- RhMoTe4 (Pmn2_1, orthorhombic): r2SCAN+D4 volume of the unit cell (24 atoms) 622.8 Å³
- CaHgGe (P6_3/mmc, hexagonal): r2SCAN meta-GGA unit cell volume 146.4 Å³, number of atoms in the cell 6, volume per atom 24.40 Å³
- NaCuHgHfSSe3 (P1, triclinic): r2SCAN meta-GGA cell volume V 210.8 Å³, number of formula units Z 1, volume per atom 26.35 Å³
- Pr2Ni2Cd (Cmmm): r2SCAN meta-GGA conventional cell volume 223.5 Å³, number of formula units Z 2